Computed values

When Na₂AuSn (No. 216) is calculated with r²SCAN, the calculated E_gap is 0.00 eV.
We ran r2SCAN+rVV10 on Zr2AsTe2 (R-3m) and found that its transport spin polarization (negative if minority spins dominate) is 0.0 %, its RMS Fermi velocity vF,rms is 6.30 10⁵ m/s, its smallest principal value of the plasma frequency tensor is 1.85 eV, its product of bulk resistivity and electron mean free path is 24.1 10⁻¹⁶ Ω m², its ρλ along the best axis is 17.6 10⁻¹⁶ Ω m² and its (ρλ)_max (worst axis) is 91.2 10⁻¹⁶ Ω m².
When BaIr₂BP (No. 107) is calculated with linear response in PBEsol, the electron-phonon interaction constant λ is 0.22.
When In3P2As (I-4m2) is calculated with PBE+D4, the elastic constant C33 is 86.63 GPa, the elastic constant C44 is 38.68 GPa, the Poisson's ratio νH in the Hill approximation is 0.295, the empirical-model Hv is 4.392 GPa, the polycrystalline longitudinal elastic wave velocity vl is 4.485 km s⁻¹ and the aggregate shear-wave velocity VS is 2.417 km s⁻¹.
When ZnHfN₂ (No. 10) is calculated with r²SCAN, the mass density is 9.30 g/cm^3 and the E_coh per atom is 5.46 eV per atom.
When TeI (No. 12) is calculated with r2SCAN+D4, the principal component of the electric field gradient at the iodine nucleus is 116.34 10²¹ V/m², the field-gradient asymmetry (Vxx − Vyy)/Vzz at the I nucleus is 0.10 and the ¹²⁷I NQR frequency ν2 (±3/2 ↔ ±5/2) is 579.5 MHz.
We ran G0W0 from r2SCAN on Li₅VSi₂O₉ (No. 1) and found that its calculated minimum direct band gap (G0W0+SOC) is 7.21 eV and its calculated difference between the direct and fundamental band gaps (G0W0+SOC) is 0.07 eV.
We ran LDA on 2H-AgGaO₂ (No. 194) (remark: doubtful) and found that its direction-averaged hole mass mh (harmonic mean) is 1.300 m₀.